Simulation summary

## Ti3RuFe4C2 (space group P4/mbm)
PBE results
volume of the unit cell: 221.0 Å³
number of atoms in the cell: 20

## ordered Mg₀.₂₅Cd₀.₇₅S (space group P4̄3m, #215)
PET-OMAD-S (machine-learned potential) results
volume of the unit cell (8 atoms): 193.3 Å³

## Cu₂Ag intermetallic (space group P6₃/mmc, #194)
PBEsol results
volume of the unit cell (6 atoms): 80.81 Å³

## Eu₂LaPd₄Zn₄ intermetallic (space group Immm, #71)
PBE+U results
volume of the unit cell: 459.8 Å³
number of atoms in the cell: 22

## Sn₃Ge₃Se₂Te₄ (space group Cm, #8)
PBEsol results
volume of the unit cell (24 atoms): 651.3 Å³

## AgAl₇ intermetallic (space group P4/mmm, #123)
r2SCAN results
volume of the unit cell: 128.9 Å³
number of atoms in the cell: 8

## MgFe5 (space group F-43m)
r2SCAN results
volume of the unit cell: 318.0 Å³
number of atoms in the cell: 24
volume per atom: 13.25 Å³

## rhodium cobalt selenide (Rh₂CoSe₆) (space group C2/m, #12)
PBEsol results
volume of the unit cell (Z = 2): 323.3 Å³

## CrMo2Si (space group Ama2)
BEEF-vdW results
volume of the unit cell: 220.6 Å³
number of formula units Z: 4

## orthorhombic-I zirconia
rigid-ion Morse (force field) results
volume of the unit cell: 272.8 Å³
number of atoms in the cell: 24
volume per atom: 11.37 Å³

## NbMoSe3Te (space group P3m1)
rev-vdW-DF2 results
volume of the unit cell (Z = 1): 134.4 Å³

## samarium beryllium scandium sulfide (SmBe₂ScS₅) (space group Cm, #8)
r2SCAN+rVV10 results
volume of the unit cell: 657.4 Å³
number of atoms in the cell: 36

## yttrium platinum chromium oxide (YPtCrO₅) (space group P2₁2₁2₁, #19)
r2SCAN+U results
volume of the unit cell (Z = 4): 349.4 Å³
volume per atom: 10.92 Å³

## tantalum nickel selenide (Ta₂NiSe₇) (space group C2/m, #12)
r2SCAN+rVV10 results
volume of the unit cell (Z = 4): 864.0 Å³
volume per atom: 21.60 Å³

## CsH₂P (space group Cm, #8)
PET-MAD-S 1.6+D3(BJ) (machine-learned potential) results
volume of the unit cell: 173.7 Å³
number of atoms in the cell: 8

## Co₄Pt intermetallic (space group I4/m, #87)
r2SCAN results
volume of the unit cell (Z = 2): 118.8 Å³
volume per atom: 11.88 Å³

## PbSnCl4 (space group Pmn21)
optB88-vdW results
volume of the unit cell: 326.2 Å³
number of atoms in the cell: 12

## GeSSe (space group P2₁/c, #14)
LDA results
volume of the unit cell: 287.8 Å³
number of formula units Z: 4

## Lu₂CuPo₂O₁₄S₂ (space group P1̄, #2)
r2SCAN+U results
volume of the unit cell (Z = 1): 296.1 Å³
volume per atom: 14.10 Å³

## Mg₂GaSn intermetallic (space group Amm2, #38)
r2SCAN+rVV10 results
volume of the unit cell: 179.1 Å³
number of atoms in the cell: 8

## ruthenium silicide (Ru₃Si) (space group Fm3̄m, #225)
LAK results
volume of the unit cell (Z = 4): 227.7 Å³

## Sc₃Sb₂Se (space group Immm, #71)
HSEsol results
volume of the unit cell (12 atoms): 274.5 Å³

## calcium nickel platinum oxide (Ca₂NiPtO₆) (space group C2/m, #12)
r2SCAN results
volume of the unit cell: 217.8 Å³
number of atoms in the cell: 20

## Cs4PdPtTe4 (space group C2/m)
TPSS results
volume of the unit cell (Z = 2): 787.0 Å³
volume per atom: 39.35 Å³